Task: estimate the r²SCAN+rVV10 result for Gd5Bi3 (space group Pnma).
Answer: formation energy from the elements -0.90 eV/atom

Task: estimate the rev-vdW-DF2 result for PbAuAsO₄ (space group P1̄, No. 2) (remark: doubtful: it includes the strain energy of another functional's geometry).
Answer: formation energy from the elements -1.11 eV/atom

Task: estimate the HSE06 result for GaAl3PAs3 (space group R3m) (remark: doubtful: it includes the strain energy of another functional's geometry).
Answer: formation energy from the elements -0.60 eV/atom

Task: estimate the r²SCAN result for intermetallic Hf₃MnCo₈ (space group R3m, No. 160).
Answer: formation energy from the elements -0.27 eV/atom

Q: What does B3LYP give for hexagonal La₂O₃ (space group P3̄m1, No. 164)?
A: The formation energy from the elements is -3.71 eV/atom.
Experiment gives it a formation enthalpy of -1794.1 kJ/mol (298 K).

Task: estimate the r²SCAN result for AlIn₃N₂P₂ (space group Pmm2, No. 25).
Answer: formation energy from the elements -0.26 eV/atom

Q: What does r²SCAN give for Ti4ZnInN2 (space group P-6m2)?
A: The formation energy from the elements is -1.18 eV/atom.

Task: estimate the r²SCAN+D3(BJ)-ATM result for the hafnium platinum selenide HfPt₂Se₆ (space group R3̄, No. 148).
Answer: formation energy from the elements -0.75 eV/atom

Task: estimate the r²SCAN+rVV10 result for the yttrium aluminum carbide YAlC (space group Cmcm, No. 63).
Answer: formation energy from the elements -0.53 eV/atom

Q: What does r²SCAN give for ZrCoRhSn (space group F-43m)?
A: The formation energy from the elements is -0.63 eV/atom.

Q: What does r²SCAN give for intermetallic SrPd₆Ga₄ (space group P6̄m2, No. 187)?
A: The formation energy from the elements is -0.74 eV/atom.

Q: What does r²SCAN+U give for the barium scandium molybdenum oxide Ba₃ScMo₂O₉ (space group Cm, No. 8)?
A: The formation energy from the elements is -2.96 eV/atom.